According to r²SCAN+rVV10, orthorhombic BiCuSe$_{2}$ (space group Pnma) (evaluated at temperature T = 300 K) has an a-axis lattice thermal conductivity of 1.6 W/m-K, a κ$_{L}$ along b of 2.2 W/m-K and a lattice thermal conductivity along the c axis of 0.79 W/m-K.
According to DFT-r2SCAN, monoclinic Sr$_{3}$Zn$_{2}$P$_{4}$ (space group C2/m) (evaluated at temperature T = 600 K) has an a-axis lattice thermal conductivity of 1.5 W/m-K, a κ$_{L}$ along b of 2.0 W/m-K and a lattice thermal conductivity along the c axis of 1.4 W/m-K.
At the DFT-r2SCAN level, orthorhombic zinc silicon nitride (space group Pna2$_{1}$) (evaluated at temperature T = 300 K) shows an a-axis lattice thermal conductivity of 50 W/m-K, a κ$_{L}$ along b of 52 W/m-K and a lattice thermal conductivity along the c axis of 60 W/m-K.
According to DFT-r2SCAN, orthorhombic YMgScS$_{4}$ (space group Imma) (evaluated at temperature T = 600 K) has an a-axis lattice thermal conductivity of 3.8 W/m-K, a κ$_{L}$ along b of 4.3 W/m-K and a lattice thermal conductivity along the c axis of 4.0 W/m-K.
At the DFT-r2SCAN level, monoclinic ZrTeO$_{5}$ (space group C2/c) (evaluated at temperature T = 600 K) shows a κ$_{ph}$ of 7.1 W/m-K, a κ$_{lat}$ without phonon-isotope scattering of 7.2 W/m-K, a κ$_{L}$ at 100 nm grain size of 5.7 W/m-K, a phononic thermal diffusivity of 2.4 mm²/s, a volumetric specific heat at constant volume of 2.98 MJ/(m³ K) and a C$_{v}$-weighted anharmonic phonon linewidth as % of frequency of 3.4.
At the r²SCAN+rVV10 level, hexagonal CaAs (space group P$\bar{6}$2m) (evaluated at temperature T = 300 K) shows a κ$_{ph}$ of 5.6 W/m-K, a κ$_{lat}$ without phonon-isotope scattering of 5.6 W/m-K, a κ$_{L}$ at 100 nm grain size of 3.5 W/m-K, a phononic thermal diffusivity of 3.7 mm²/s, a volumetric specific heat at constant volume of 1.51 MJ/(m³ K) and a C$_{v}$-weighted anharmonic phonon linewidth as % of frequency of 1.3.
According to r²SCAN+rVV10, hexagonal InAl$_{3}$Te$_{4}$ (space group P6$_{3}$mc) (evaluated at temperature T = 600 K) has a κ$_{ph}$ of 4.1 W/m-K, a κ$_{lat}$ without phonon-isotope scattering of 4.3 W/m-K, a κ$_{L}$ at 100 nm grain size of 2.9 W/m-K, a phononic thermal diffusivity of 3.3 mm²/s, a volumetric specific heat at constant volume of 1.26 MJ/(m³ K) and a C$_{v}$-weighted anharmonic phonon linewidth as % of frequency of 1.7.
According to r²SCAN+U, rhombohedral CoAl$_{3}$O$_{6}$ (space group R3) (evaluated at temperature T = 600 K) has an a-axis lattice thermal conductivity of 14 W/m-K, a κ$_{L}$ along b of 14 W/m-K and a lattice thermal conductivity along the c axis of 15 W/m-K.
According to DFT-r2SCAN, monoclinic Ca$_{2}$MgMoO$_{6}$ (space group P2$_{1}$/c) (evaluated at temperature T = 300 K) has a κ$_{ph}$ of 4.9 W/m-K, a κ$_{lat}$ without phonon-isotope scattering of 5.0 W/m-K, a κ$_{L}$ at 100 nm grain size of 3.6 W/m-K, a phononic thermal diffusivity of 1.8 mm²/s, a volumetric specific heat at constant volume of 2.77 MJ/(m³ K) and a C$_{v}$-weighted anharmonic phonon linewidth as % of frequency of 2.3.
At the DFT-r2SCAN level, tetragonal AgNi$_{2}$VS$_{4}$ (space group P$\bar{4}$2m) (evaluated at temperature T = 300 K) shows an a-axis lattice thermal conductivity of 1.9 W/m-K, a κ$_{L}$ along b of 1.9 W/m-K and a lattice thermal conductivity along the c axis of 1.4 W/m-K.
At the DFT-r2SCAN level, monoclinic Cu$_{2}$SiSe$_{3}$ (space group Cc) (evaluated at temperature T = 300 K) shows a κ$_{ph}$ of 3.6 W/m-K, a κ$_{lat}$ without phonon-isotope scattering of 3.7 W/m-K, a κ$_{L}$ at 100 nm grain size of 1.7 W/m-K, a phononic thermal diffusivity of 2.0 mm²/s, a volumetric specific heat at constant volume of 1.86 MJ/(m³ K) and a C$_{v}$-weighted anharmonic phonon linewidth as % of frequency of 3.7.
At the DFT-r2SCAN level, rhombohedral Cu$_{3}$TaTeSe$_{3}$ (space group R3m) (evaluated at temperature T = 600 K) shows a κ$_{ph}$ of 2.1 W/m-K, a κ$_{lat}$ without phonon-isotope scattering of 2.1 W/m-K, a κ$_{L}$ at 100 nm grain size of 1.4 W/m-K, a phononic thermal diffusivity of 1.2 mm²/s, a volumetric specific heat at constant volume of 1.73 MJ/(m³ K) and a C$_{v}$-weighted anharmonic phonon linewidth as % of frequency of 4.5.
According to DFT-r2SCAN, GdBi2O4Cl (space group P4/mmm) (at 300 K) has an a-axis lattice thermal conductivity of 8.7 W/m-K, a κ$_{L}$ along b of 8.7 W/m-K and a lattice thermal conductivity along the c axis of 1.0 W/m-K.
According to r²SCAN+U, triclinic Ba$_{2}$Fe$_{3}$O$_{8}$ (space group P$\bar{1}$) (evaluated at temperature T = 300 K) has a κ$_{ph}$ of 3.3 W/m-K, a κ$_{lat}$ without phonon-isotope scattering of 3.3 W/m-K, a κ$_{L}$ at 100 nm grain size of 2.5 W/m-K, a phononic thermal diffusivity of 1.4 mm²/s, a volumetric specific heat at constant volume of 2.33 MJ/(m³ K) and a C$_{v}$-weighted anharmonic phonon linewidth as % of frequency of 3.1.
According to DFT-r2SCAN, rhombohedral Ba$_{7}$Zr(BO$_{3}$)$_{6}$ (space group R$\bar{3}$) (evaluated at temperature T = 300 K) has a κ$_{ph}$ of 1.0 W/m-K, a κ$_{lat}$ without phonon-isotope scattering of 1.0 W/m-K, a κ$_{L}$ at 100 nm grain size of 0.90 W/m-K, a phononic thermal diffusivity of 0.53 mm²/s, a volumetric specific heat at constant volume of 1.92 MJ/(m³ K) and a C$_{v}$-weighted anharmonic phonon linewidth as % of frequency of 3.8.
According to DFT-r2SCAN, KSrNb2O6F (space group Immm) (at 300 K) has an a-axis lattice thermal conductivity of 3.8 W/m-K, a κ$_{L}$ along b of 3.5 W/m-K and a lattice thermal conductivity along the c axis of 1.2 W/m-K.
At the DFT-r2SCAN level, tetragonal Hf$_{2}$NiRuSb$_{2}$ (space group I$\bar{4}$2d) (evaluated at temperature T = 600 K) shows an a-axis lattice thermal conductivity of 5.8 W/m-K, a κ$_{L}$ along b of 5.8 W/m-K and a lattice thermal conductivity along the c axis of 5.4 W/m-K.
At the DFT-r2SCAN level, monoclinic Ca$_{2}$InSbO$_{6}$ (space group P2$_{1}$/c) (evaluated at temperature T = 300 K) shows an a-axis lattice thermal conductivity of 5.0 W/m-K, a κ$_{L}$ along b of 4.9 W/m-K and a lattice thermal conductivity along the c axis of 5.2 W/m-K.
At the r²SCAN+rVV10 level, rhombohedral Ac$_{2}$SiI$_{2}$ (space group R$\bar{3}$m) (evaluated at temperature T = 600 K) shows an a-axis lattice thermal conductivity of 1.8 W/m-K, a κ$_{L}$ along b of 1.8 W/m-K and a lattice thermal conductivity along the c axis of 0.33 W/m-K.
According to r²SCAN+rVV10, orthorhombic CsTbCdSe$_{3}$ (space group Cmcm) (evaluated at temperature T = 600 K) has a κ$_{ph}$ of 0.64 W/m-K, a κ$_{lat}$ without phonon-isotope scattering of 0.64 W/m-K, a κ$_{L}$ at 100 nm grain size of 0.57 W/m-K, a phononic thermal diffusivity of 0.49 mm²/s, a volumetric specific heat at constant volume of 1.32 MJ/(m³ K) and a C$_{v}$-weighted anharmonic phonon linewidth as % of frequency of 4.5.
At the DFT-r2SCAN level, orthorhombic SrCu$_{2}$O$_{3}$ (space group Cmmm) (evaluated at temperature T = 600 K) shows a κ$_{ph}$ of 4.0 W/m-K, a κ$_{lat}$ without phonon-isotope scattering of 4.0 W/m-K, a κ$_{L}$ at 100 nm grain size of 3.2 W/m-K, a phononic thermal diffusivity of 1.4 mm²/s, a volumetric specific heat at constant volume of 2.99 MJ/(m³ K) and a C$_{v}$-weighted anharmonic phonon linewidth as % of frequency of 5.4.
According to DFT-r2SCAN, AuGaCr4S8 (space group F-43m) (at 300 K) has a κ$_{ph}$ of 4.5 W/m-K, a κ$_{lat}$ without phonon-isotope scattering of 4.5 W/m-K, a κ$_{L}$ at 100 nm grain size of 2.7 W/m-K, a phononic thermal diffusivity of 2.2 mm²/s, a volumetric specific heat at constant volume of 2.00 MJ/(m³ K) and a C$_{v}$-weighted anharmonic phonon linewidth as % of frequency of 1.1.
At the DFT-r2SCAN level, monoclinic Sr$_{2}$ZnO$_{3}$ (space group C2/c) (evaluated at temperature T = 300 K) shows an a-axis lattice thermal conductivity of 1.7 W/m-K, a κ$_{L}$ along b of 2.2 W/m-K and a lattice thermal conductivity along the c axis of 2.2 W/m-K.
At the DFT-r2SCAN level, orthorhombic PON (phosphorus oxynitride) (space group I2$_{1}$2$_{1}$2$_{1}$) (evaluated at temperature T = 300 K) shows an a-axis lattice thermal conductivity of 55 W/m-K, a κ$_{L}$ along b of 63 W/m-K and a lattice thermal conductivity along the c axis of 50 W/m-K.